Calculated properties

r2SCAN+rVV10 gives CrPoBr (P3m1, #156) a distance to the convex hull of 0.0 meV per atom, a cohesive energy of 3.16 eV/atom, a theoretical density of 6.78 g cm⁻³ and a spin-orbit-corrected formation energy per atom of -0.556 eV/atom.
r2SCAN meta-GGA gives lanthanum platinum oxide (La$_{5}$Pt$_{2}$O$_{12}$) (C2/m, #12) a bulk modulus K of 137 GPa.
r2SCAN meta-GGA predicts that cesium lithium nickel bromide (Cs$_{2}$LiNiBr$_{6}$) (P-3m1, #164) has a Curie transition temperature of 121 K, a T$_{MFA}$ of 250 K, a Curie-Weiss temperature θ$_{CW}$ of 250 K and a width of the magnon spectrum of 195 meV.
DFT (PBEsol) gives WC-type ZrTe (-0.75% uniaxial strain along [11-20]) (remark: without LO-TO splitting) a maximum zone-center phonon frequency (no LO-TO splitting) of 211 cm^-1.
strained cells' levels (r2SCAN, without spin-orbit coupling) predicts that Zn5Se4S (R3m) has a DP constant for holes of 2.2 eV.
r2SCAN meta-GGA gives tantalum tungsten oxide (TaWO$_{6}$) (Fm-3m, #225) a bulk modulus K of 229 GPa.
r2SCAN meta-GGA gives yttrium palladium sulfide (YPd$_{3}$S$_{4}$) (Pm-3n, #223) a F$_{vib}$ including zero-point energy at 50 K of 36 meV per atom, a F$_{vib}$ including zero-point energy at 100 K of 32 meV per atom, a F$_{vib}$ including zero-point energy at 200 K of 14 meV per atom, a F$_{vib}$ including zero-point energy at 298 K of -14 meV per atom, a F$_{vib}$ including zero-point energy at 600 K of -142 meV per atom and a F$_{vib}$ including zero-point energy at 1000 K of -371 meV per atom.
PBEsol+DMFT predicts that tantalum niobium titanium nitride (TaNbTiN$_{3}$) (Amm2, #38) has a largest long-lived d-shell local moment in the paramagnetic state of 0.134 μ_B, a max. d-shell μ$_{inst}$ of 1.574 μ_B and a quasiparticle mass renormalisation of 1.125.
r2SCAN meta-GGA gives lithium nickel oxide (LiNi$_{8}$O$_{9}$) (R-3, #148) a highest magnetic moment on any atom of 1.54 μ_B, a spontaneous magnetization of 0.00 T, an abs(P(E$_{F}$)) of 0.00 % and an energy advantage of parallel spin alignment over the best alternative arrangement of -87 meV per magnetic atom.
HSE06 hybrid DFT gives AgC2N3 (Cmcm) (+2% uniaxial strain along [001], other dimensions held) an electron effective mass m* of 0.43 m_e.
r2SCAN+rVV10 predicts that C$_{5}$H$_{9}$NO$_{2}$ (P2$_{1}$2$_{1}$2$_{1}$, #19) has a N 2p PDOS per atom integrated over occupied states of 3.6 and a centroid of the occupied N 2p PDOS (E$_{VBM}$ = 0) of -6.47 eV.
r2SCAN meta-GGA gives SrAg$_{2}$ intermetallic (Imma, #74) a ΔE$_{f}$ of -0.29 eV/atom.